{"compound": "tetragonal Cd3HgTe4", "space_group": "#115", "system": "p-type conduction", "method": "HSE06 + spin-orbit coupling", "maximum power factor per unit relaxation time (PF/τ) at room temperature [×10¹⁰ W/(m K² s)]": 5.3, "maximum power factor per unit relaxation time (PF/τ) at 600 K [×10¹⁰ W/(m K² s)]": 14, "maximum power factor per unit relaxation time (PF/τ) at 900 K [×10¹⁰ W/(m K² s)]": 23}
{"compound": "trigonal MgSr2BaSi2O8", "space_group": "#164", "system": "p-type conduction", "method": "r2SCAN + spin-orbit coupling", "maximum power factor per unit relaxation time (PF/τ) at room temperature [×10¹⁰ W/(m K² s)]": 19, "maximum power factor per unit relaxation time (PF/τ) at 600 K [×10¹⁰ W/(m K² s)]": 30, "maximum power factor per unit relaxation time (PF/τ) at 900 K [×10¹⁰ W/(m K² s)]": 35}
{"compound": "In(NH3)(NH2)F2", "space_group": "P21/c", "system": "electrons", "method": "HSE06 + spin-orbit coupling", "maximum power factor per unit relaxation time (PF/τ) at room temperature [×10¹⁰ W/(m K² s)]": 2.8, "maximum power factor per unit relaxation time (PF/τ) at 600 K [×10¹⁰ W/(m K² s)]": 7.8, "maximum power factor per unit relaxation time (PF/τ) at 900 K [×10¹⁰ W/(m K² s)]": 14}
{"compound": "trigonal In2Se3", "space_group": "#164", "system": "electrons as charge carriers", "method": "r2SCAN + spin-orbit coupling", "remark": "The undoped crystal's own electrons and holes change the coefficient by 10 μV/K or more up to 10¹⁸ per cm³ at 300 K, up to 10¹⁹ at 600 K and up to 10²⁰ at 900 K, and the second set's often at heavier doping and lower temperature too. Those values hang on the gap, and on giving electrons and holes the same relaxation time. r2SCAN usually makes a gap too narrow. HSE06 gives these bands a gap of 0.60 eV", "maximum power factor per unit relaxation time (PF/τ) at room temperature [×10¹⁰ W/(m K² s)]": 7.3, "maximum power factor per unit relaxation time (PF/τ) at 600 K [×10¹⁰ W/(m K² s)]": 20, "maximum power factor per unit relaxation time (PF/τ) at 900 K [×10¹⁰ W/(m K² s)]": 34}
{"compound": "monoclinic InSbSe", "space_group": "#8", "system": "p-type conduction", "method": "r2SCAN + spin-orbit coupling", "maximum power factor per unit relaxation time (PF/τ) at room temperature [×10¹⁰ W/(m K² s)]": 7.6, "maximum power factor per unit relaxation time (PF/τ) at 600 K [×10¹⁰ W/(m K² s)]": 18, "maximum power factor per unit relaxation time (PF/τ) at 900 K [×10¹⁰ W/(m K² s)]": 28}
{"compound": "cubic Rb2SeCl6", "space_group": "#225", "system": "p-type conduction", "method": "r2SCAN + spin-orbit coupling", "maximum power factor per unit relaxation time (PF/τ) at room temperature [×10¹⁰ W/(m K² s)]": 21, "maximum power factor per unit relaxation time (PF/τ) at 600 K [×10¹⁰ W/(m K² s)]": 29, "maximum power factor per unit relaxation time (PF/τ) at 900 K [×10¹⁰ W/(m K² s)]": 32}
{"compound": "cubic ThB6", "space_group": "#221", "system": "electrons as charge carriers", "method": "r2SCAN + spin-orbit coupling", "remark": "The undoped crystal's own electrons and holes change the coefficient by 10 μV/K or more up to 10²¹ per cm³ at 300 K, up to 10²¹ at 600 K and up to 10²¹ at 900 K, and the second set's often at heavier doping and lower temperature too. Those values hang on the overlap, and on giving electrons and holes the same relaxation time. r2SCAN can close a real gap", "maximum power factor per unit relaxation time (PF/τ) at room temperature [×10¹⁰ W/(m K² s)]": 0.070, "maximum power factor per unit relaxation time (PF/τ) at 600 K [×10¹⁰ W/(m K² s)]": 0.28, "maximum power factor per unit relaxation time (PF/τ) at 900 K [×10¹⁰ W/(m K² s)]": 0.63}
{"compound": "monoclinic SnLi2O3", "space_group": "#15", "system": "electrons as charge carriers", "method": "r2SCAN + spin-orbit coupling", "maximum power factor per unit relaxation time (PF/τ) at room temperature [×10¹⁰ W/(m K² s)]": 2.8, "maximum power factor per unit relaxation time (PF/τ) at 600 K [×10¹⁰ W/(m K² s)]": 7.7, "maximum power factor per unit relaxation time (PF/τ) at 900 K [×10¹⁰ W/(m K² s)]": 14}
{"compound": "monoclinic Ta3LuO9", "space_group": "#11", "system": "electrons as charge carriers", "method": "HSE06 + spin-orbit coupling", "maximum power factor per unit relaxation time (PF/τ) at room temperature [×10¹⁰ W/(m K² s)]": 10, "maximum power factor per unit relaxation time (PF/τ) at 600 K [×10¹⁰ W/(m K² s)]": 20, "maximum power factor per unit relaxation time (PF/τ) at 900 K [×10¹⁰ W/(m K² s)]": 27}
{"compound": "orthorhombic InAgTeS4", "space_group": "#74", "system": "p-type conduction", "method": "r2SCAN + spin-orbit coupling", "remark": "The undoped crystal's own electrons and holes change the coefficient by 10 μV/K or more up to 10¹⁸ per cm³ at 600 K and up to 10¹⁹ at 900 K, and the second set's often at heavier doping and lower temperature too. Those values, of which some even have their sign reversed, hang on the gap, and on giving electrons and holes the same relaxation time. r2SCAN usually makes a gap too narrow. HSE06 gives these bands a gap of 1.16 eV", "maximum power factor per unit relaxation time (PF/τ) at room temperature [×10¹⁰ W/(m K² s)]": 25, "maximum power factor per unit relaxation time (PF/τ) at 600 K [×10¹⁰ W/(m K² s)]": 41, "maximum power factor per unit relaxation time (PF/τ) at 900 K [×10¹⁰ W/(m K² s)]": 45}
{"compound": "cubic PbZrO3", "space_group": "Pm-3m", "system": "holes", "method": "r2SCAN + spin-orbit coupling", "maximum power factor per unit relaxation time (PF/τ) at room temperature [×10¹⁰ W/(m K² s)]": 47, "maximum power factor per unit relaxation time (PF/τ) at 600 K [×10¹⁰ W/(m K² s)]": 85, "maximum power factor per unit relaxation time (PF/τ) at 900 K [×10¹⁰ W/(m K² s)]": 110}
{"compound": "rhombohedral K2CdSe2O6", "space_group": "#166", "system": "p-type conduction", "method": "HSE06 + spin-orbit coupling", "remark": "The holes are so heavy that they may hop rather than move in bands, which the calculation assumes", "maximum power factor per unit relaxation time (PF/τ) at room temperature [×10¹⁰ W/(m K² s)]": 11, "maximum power factor per unit relaxation time (PF/τ) at 600 K [×10¹⁰ W/(m K² s)]": 11, "maximum power factor per unit relaxation time (PF/τ) at 900 K [×10¹⁰ W/(m K² s)]": 11}
{"compound": "SrZr(AsO4)2", "space_group": "C2/m", "system": "electrons", "method": "HSE06 + spin-orbit coupling", "maximum power factor per unit relaxation time (PF/τ) at room temperature [×10¹⁰ W/(m K² s)]": 7.3, "maximum power factor per unit relaxation time (PF/τ) at 600 K [×10¹⁰ W/(m K² s)]": 15, "maximum power factor per unit relaxation time (PF/τ) at 900 K [×10¹⁰ W/(m K² s)]": 21}
{"compound": "monoclinic Pd3NiZrHf2As4", "space_group": "#6", "system": "p-type conduction", "method": "r2SCAN + spin-orbit coupling", "remark": "The undoped crystal's own electrons and holes change the coefficient by 10 μV/K or more up to 10²⁰ per cm³ at 300 K, up to 10²¹ at 600 K and up to 10²¹ at 900 K, and the second set's often at heavier doping and lower temperature too. Those values, of which some even have their sign reversed, hang on the overlap, and on giving electrons and holes the same relaxation time. r2SCAN can close a real gap. HSE06 gives these bands no gap", "maximum power factor per unit relaxation time (PF/τ) at room temperature [×10¹⁰ W/(m K² s)]": 2.4, "maximum power factor per unit relaxation time (PF/τ) at 600 K [×10¹⁰ W/(m K² s)]": 3.5, "maximum power factor per unit relaxation time (PF/τ) at 900 K [×10¹⁰ W/(m K² s)]": 2.9}
{"compound": "trigonal SnCaTeO6", "space_group": "#163", "system": "electrons as charge carriers", "method": "HSE06 + spin-orbit coupling", "maximum power factor per unit relaxation time (PF/τ) at room temperature [×10¹⁰ W/(m K² s)]": 2.7, "maximum power factor per unit relaxation time (PF/τ) at 600 K [×10¹⁰ W/(m K² s)]": 7.5, "maximum power factor per unit relaxation time (PF/τ) at 900 K [×10¹⁰ W/(m K² s)]": 14}
{"compound": "BaZr(BO3)2", "space_group": "R-3c", "system": "holes", "method": "HSE06 + spin-orbit coupling", "maximum power factor per unit relaxation time (PF/τ) at room temperature [×10¹⁰ W/(m K² s)]": 8.0, "maximum power factor per unit relaxation time (PF/τ) at 600 K [×10¹⁰ W/(m K² s)]": 18, "maximum power factor per unit relaxation time (PF/τ) at 900 K [×10¹⁰ W/(m K² s)]": 26}